Calculated properties

At the r2SCAN with HSE06 band edges level, Li on Be's site in Be2Ge2As3P (space group C2) shows a transition level above valence band (0/-1) of 0.04 eV and a transition level below conduction band (0/-1) of 1.29 eV.
According to r2SCAN+rVV10, RbEu2I5 (space group P21/c) has an other spins edge below the valence band top of 2.44 eV and an other spins edge above the conduction band bottom of 0.43 eV.
At the r2SCAN level, a vacancy of O next to a vacancy of Si in α-quartz SiO2 (space group P3221) (remark: v_O–v_Si(-2) may not be converged) shows a transition level above valence band (-1/-2) of 3.20 eV.
At the r2SCAN+U level, fenaksite (KNaFeSi4O10) shows an elastic constant (C45) of -2.2 GPa, an elastic constant (C46) of -1.8 GPa and an elastic constant (C56) of -2.2 GPa.